DFT results

Crystal  Symmetry  Functional  Energy above hull [meV/atom]  Cohesive energy [eV/atom]  States at Fermi level [per eV per atom]  Unenhanced Sommerfeld coefficient [mJ/(mol K²)]  Density [g/cm³]  Formation energy with spin-orbit coupling [eV/atom]  lab value
NiTe  R3m  r²SCAN  4  3.65  0.53  2.48  8.09  -0.184  NiTe (NiAs type, P63/mmc): formation enthalpy = -8.52 kcal/mol (298 K); NiTe (P63/mmc): cohesive energy = 660 kJ/mol (heats of formation); NiTe (imgreite, P63/mmc): density = 8.47 g/cm³ (calculated from X-ray cell)
Y2Pd3PtAl2  P3m1  r²SCAN  13  5.23  0.53  9.92  8.28  -1.043  -